monoclinic AlSr2GeP (No. 11), small electron polaron
functional: r2SCAN+rVV10
remark: no self-trapped carrier was found
self-trapping energy EST: 0.00 eV

ZrHfO4 (No. 4), self-trapped hole polaron
functional: r²SCAN
self-trapping energy EST: 0.58 eV
trap level above the valence band edge: 1.62 eV
strain energy of the distorted lattice: 1.04 eV
hopping activation energy Ea: 0.22 eV

monoclinic SnS2O6 (No. 14), self-trapped hole polaron
functional: r²SCAN
self-trapping energy EST: 1.05 eV
trap level above the valence band edge: 2.67 eV
strain energy of the distorted lattice: 1.62 eV
hopping activation energy Ea: 0.49 eV

Na2Ca3Si6O16 (P-1), self-trapped hole
functional: r²SCAN
self-trapping energy EST: 1.19 eV
trap level above the valence band edge: 2.75 eV
strain energy of the distorted lattice: 1.56 eV